With DFT-PBEsol, we obtain for Pr2Hf2O5S2 (I4/mmm) a volume of the conventional unit cell (Z = 2) of 368.4 Å³ and a volume per atom of 16.75 Å³.

With DFT (LDA), we obtain for AlBN2 (Pmn21) a cell volume V (Z = 2) of 62.77 Å³.

Calculations on K2PbBr4 (C2/m) with PET-MAD-S 1.6 (machine-learned potential) yield a cell volume of 508.8 Å³ and a number of atoms in the cell of 14.

Calculations on RbSb (P212121) with DFT-PBEsol yield a conventional cell volume (16 atoms) of 668.9 Å³ and a volume per atom of 41.81 Å³.

Calculations on Co6Nb7 (R-3m) with DFT-r2SCAN yield a conventional cell volume (hexagonal axes, 39 atoms) of 556.5 Å³.

Calculations on CuRbO2 (Cmcm) with DFT (LDA) yield a unit cell volume of 289.4 Å³ and a number of atoms in the cell of 16.

Calculations on Pt4WMoSi6 (Pm) with MS0 yield a volume of the conventional unit cell of 174.0 Å³ and a number of formula units Z of 1.

Calculations on Zn2Ge (Fm-3m) with WC yield a cell volume V of 210.8 Å³ and a number of atoms in the cell of 12.

Calculations on Au4Ru2Sc3Zr3 (I4/mmm) with DFT-PBEsol yield a unit cell volume (Z = 2) of 437.1 Å³.

With DFT-r2SCAN, we obtain for WSi2 (C222) a unit cell volume of 401.1 Å³, a number of formula units Z of 10 and a volume per atom of 13.37 Å³.

Calculations on iron monoxide (C2/c) with r2SCAN+U yield a unit cell volume (24 atoms) of 247.4 Å³.

Calculations on GePbCSn (R3m) with DFT (LDA) yield a cell volume (hexagonal axes) of 278.8 Å³ and a number of atoms in the cell of 12.

With vdW-DF2, we obtain for Cd2Re2O7 (Fd-3m) a volume of the conventional unit cell of 1170 Å³, a number of formula units Z of 8 and a volume per atom of 13.29 Å³.

With r2SCAN+rVV10, we obtain for ZnCu2SiSe3S (P1) a cell volume of 160.2 Å³ and a number of formula units Z of 1.

Calculations on La3CuHfSe7 (P63) with PET-OMat-S (machine-learned potential) yield a volume of the unit cell (24 atoms) of 642.3 Å³ and a volume per atom of 26.76 Å³.

With DFT-r2SCAN, we obtain for PtK3H6 (R-3m) a cell volume V (hexagonal axes) of 530.4 Å³ and a number of formula units Z of 3.

With DFT (LDA), we obtain for magnesium monoxide a unit cell volume of 73.34 Å³ and a number of formula units Z of 4.

With r2SCAN+rVV10, we obtain for Th3Si4Cl2 (P-3m1) a cell volume (Z = 1) of 208.4 Å³.

With revTPSS, we obtain for CsClF6 (R-3m) a unit cell volume (hexagonal axes, Z = 3) of 442.5 Å³.

Calculations on InAuNi (P63/mmc) with DFT-r2SCAN yield a unit cell volume of 96.18 Å³ and a number of atoms in the cell of 6.

Calculations on HfSnS3 (P21/m) with r2SCAN+rVV10 yield a cell volume V (10 atoms) of 245.6 Å³ and a volume per atom of 24.56 Å³.

Calculations on Ga7Pd3La2 (P-6m2) with DFT-r2SCAN yield a cell volume (Z = 1) of 222.7 Å³.

Calculations on PbHfBa2O6 (P4/mmm) with MACE-MPA-0 (machine-learned potential) yield a unit cell volume (10 atoms) of 155.9 Å³ and a volume per atom of 15.59 Å³.

With PET-OMAD-S (machine-learned potential), we obtain for AlGaIr2 (P4/mmm) a unit cell volume of 54.20 Å³ and a number of formula units Z of 1.